DFT results

| compound | symmetry | theory | band centre from the Fermi level (filled shells, S 3p) [eV] |
|---|---|---|---|
| BaYMn₂S₅ | P4/mmm, tetragonal | r²SCAN | -3.05 |